Ag2Pd(SO4)2 in P-1, triclinic by DFT (r2SCAN) => elastic constant C45 1.8 GPa, elastic constant C46 -1.4 GPa, elastic constant C56 -2.8 GPa
Mg3Hf2Ni2 in Cmmm, orthorhombic by DFT (r2SCAN) => elastic constant C11 121 GPa, elastic constant C12 54.4 GPa, elastic constant C13 78.6 GPa, elastic constant C22 103 GPa, elastic constant C23 17.1 GPa, elastic constant C33 147 GPa
BaMgAg2In2 in P-3m1, trigonal by DFT (r2SCAN) => elastic constant C11 91.1 GPa, elastic constant C12 42.8 GPa, elastic constant C13 23.0 GPa, elastic constant C33 71.1 GPa, elastic constant C44 17.3 GPa, elastic constant C14 5.3 GPa
SrCuO2(O2) in P-1, triclinic by DFT (r2SCAN) => elastic constant C11 89.8 GPa, elastic constant C12 57.0 GPa, elastic constant C13 39.1 GPa, elastic constant C22 125 GPa, elastic constant C23 48.5 GPa, elastic constant C33 78.7 GPa